compound; space group; functional; result
Zn5AgCa; Pnma, No. 62; r2SCAN meta-GGA; "energy above hull 0.0 meV/atom; cohesive energy 2.00 eV/atom; states at Fermi level 0.22 per eV per atom; unenhanced Sommerfeld coefficient 3.64 mJ/(mol K²); density 6.76 g/cm³"
Al3PdY3Ge2; P-62m, No. 189; r2SCAN meta-GGA; "energy above hull 0.0 meV/atom; cohesive energy 4.78 eV/atom; states at Fermi level 0.37 per eV per atom; unenhanced Sommerfeld coefficient 7.83 mJ/(mol K²); density 5.57 g/cm³"
Hf2CoLaN4; Cmcm, No. 63; r2SCAN meta-GGA; "energy above hull 41 meV/atom; cohesive energy 6.58 eV/atom; states at Fermi level 0.23 per eV per atom; unenhanced Sommerfeld coefficient 4.32 mJ/(mol K²); density 10.07 g/cm³; formation energy with spin-orbit coupling -1.509 eV/atom"
Ag7O11N; Fmm2, No. 42; r2SCAN meta-GGA; "energy above hull 2 meV/atom; cohesive energy 3.13 eV/atom; states at Fermi level 0.40 per eV per atom; unenhanced Sommerfeld coefficient 17.9 mJ/(mol K²); density 6.50 g/cm³"